Computed values

With r²SCAN+U, we obtain for TiNa₂KF₆ (No. 1) a net moment of 0.10 μB/atom.
Calculations on Co₃VTi₂H₅ (No. 129) with r2SCAN (remark: the magnetic order is undecided) yield a net moment of 0.50 μB/atom.
Calculations on rock-salt WC with r2SCAN yield a net moment of 0.00 μB/atom.
Calculations on MgCd2Ni2O5 (Cm) with HSE06 yield a net moment of 0.20 μB/atom.
Calculations on the (100) surface of CaMnRuSi2 (I-4m2) (7.9 Å film) with HSE06 yield a net moment of 0.70 μB/atom.
With r2SCAN, we obtain for CsW2O6 (Fd-3m) a net moment of 0.11 μB/atom.
Calculations on MgNa₂GeO₄ (No. 13) with r²SCAN+U yield a net moment of 0.00 μB/atom.
With r2SCAN, we obtain for BaLa5Ga3 (P21/m) a net moment of 0.00 μB/atom.
With r²SCAN+U+rVV10, we obtain for FeNaCl₅ (No. 15) a net moment of 0.00 μB/atom.
Calculations on Sc₂YO₄ (No. 63) with r2SCAN yield a net moment of 0.00 μB/atom.
Calculations on AlCu₂Pt₂Co (No. 42) (under 6 GPa pressure) with r2SCAN (remark: doubtful: the cells may be in different spin or electronic states, so their differences needn't come from the stated change) yield a net moment of 0.31 μB/atom.
With r²SCAN+U, we obtain for In₂FeNa₃O₆ (No. 12) a net moment of 0.00 μB/atom.
With r²SCAN+U, we obtain for VCrGaO₄Cl (No. 12) a net moment of 0.00 μB/atom.
Calculations on Ag₂Pt₃Ni (No. 164) with r2SCAN yield a net moment of 0.26 μB/atom.
Calculations on Au₃Si₄P₄H (No. 160) with r2SCAN yield a net moment of 0.00 μB/atom.
With LDA, we obtain for InCu₂SbO₆ (No. 146) a net moment of 0.00 μB/atom.